First-principles data

crystal; space group; system; theory; result
Ba2NF; R-3m, No. 166; (0001) biaxial strain, ε = +0.8%; r²SCAN; "length of lattice vector a 4.026 Å; c lattice constant 19.76 Å; theoretical density 5.524 g/cc; mean distance to the closest neighbouring atom 2.808 Å; minimum first-shell coordination distance d_min of N 2.764 Å; largest N–ligand distance in the first coordination shell 2.764 Å"
ordered PtS0.5Se0.5; P-4m2, No. 115; -; r²SCAN; "length of lattice vector a 3.580 Å; c lattice constant 6.278 Å; theoretical density 10.34 g/cc; mean distance to the closest neighbouring atom 2.361 Å"
La5Sb3; P6_3/mcm, No. 193; bismuth replacing antimony, 1 of 12 replaced; PBEsol; "length of lattice vector a 9.469 Å; c lattice constant 6.535 Å; ⟨d⟩ from the doped site to its 9 NNs 3.389 Å; ΔV_atom/V_atom 0.385 %"
CuAuSn6; R-3; -; PBEsol; "length of lattice vector a 6.537 Å; c lattice constant 15.48 Å; theoretical density 8.459 g/cc; mean distance to the closest neighbouring atom 2.644 Å"